First-principles data

* tetragonal Na₂CrTiN₄ in No. 82: r2SCAN meta-GGA density 3.07 g/cm³, cohesive energy 4.46 eV/atom
* BaCuVSe4 in I-4: r2SCAN+rVV10 density 5.40 g/cm³, cohesive energy 4.32 eV/atom
* L21 Rh₂CuSn: GGA-PBE density 10.74 g/cm³, energy above competing phases -74 meV/atom, cohesive energy 4.87 eV/atom, states at Fermi level 0.43 per eV per atom
* KNaCu2Te2 in P-3m1: r2SCAN+rVV10 density 4.83 g/cm³, energy above competing phases 26 meV/atom, cohesive energy 3.19 eV/atom
* RbBaFe2O3N in P-1: r2SCAN meta-GGA density 4.97 g/cm³, energy above competing phases 21 meV/atom, cohesive energy 4.77 eV/atom
* B33 HfNi in No. 63, NM calculation: r2SCAN meta-GGA density 12.32 g/cm³, cohesive energy 6.01 eV/atom, states at Fermi level 0.561 per eV per atom
* orthorhombic K₂HgSe₂ in No. 72: r2SCAN+rVV10 density 4.55 g/cm³, energy above competing phases 6 meV/atom, cohesive energy 2.58 eV/atom
* hexagonal CeNi₄Cu in No. 187: r2SCAN meta-GGA density 8.91 g/cm³, energy above competing phases 23 meV/atom, cohesive energy 4.66 eV/atom, states at Fermi level 1.04 per eV per atom